Computed values

## RbGaH4 (I4_1/amd)
r2SCAN meta-GGA results
unit-cell volume: 391.7 Å³
number of atoms in the cell: 24
volume per atom: 16.32 Å³

## AgNiP2O7 (Cc)
PBE+U results
conventional cell volume (44 atoms): 611.2 Å³

## HfTiCN (R3m)
r2SCAN meta-GGA results
unit cell volume (hexagonal axes): 131.5 Å³
number of formula units Z: 3

## Ge3Sn4 (C2/m)
r2SCAN meta-GGA results
unit cell volume (Z = 2): 350.6 Å³

## Kr (Pm-3n)
vdW-DF2 results
volume of the unit cell: 390.4 Å³
number of atoms in the cell: 8

## Mg3Zn2Te5 (I-4m2)
r2SCAN meta-GGA results
conventional cell volume: 633.4 Å³
number of formula units Z: 2

## SrAgSCl (P4/nmm)
PET-MAD-S 1.6 (machine-learned potential) results
unit cell volume (8 atoms): 185.1 Å³
volume per atom: 23.14 Å³

## Ba4P2O (P2_1/c)
r2SCAN meta-GGA results
cell volume: 447.4 Å³
number of formula units Z: 2

## V2MoCu (Fm-3m)
SG4 results
unit cell volume: 212.8 Å³
number of formula units Z: 4

## MnAsSe4 (P-1)
rVV10 results
conventional cell volume (Z = 1): 136.9 Å³

## CuGeNO (Pmc2_1)
DFT (PBEsol) results
unit cell volume: 105.8 Å³
number of formula units Z: 2
volume per atom: 13.22 Å³

## CaRu2HfO6 (R32)
DFT (PBE) results
unit cell volume (hexagonal axes, Z = 3): 337.3 Å³
volume per atom: 11.24 Å³

## K2Sn4Se5S3 (P1)
DFT (PBEsol) results
unit-cell volume: 431.8 Å³
number of formula units Z: 1
volume per atom: 30.84 Å³

## ordered AlAs0.8Sb0.2 (R3m)
PET-OMAD-S (machine-learned potential) results
unit cell volume (hexagonal axes, 30 atoms): 721.7 Å³

## CaSc5Mn3 (P1)
r2SCAN meta-GGA results
volume of the unit cell (36 atoms): 872.3 Å³

## V4NbC4 (I4/m)
DFT (PBEsol) results
unit cell volume: 181.8 Å³
number of atoms in the cell: 18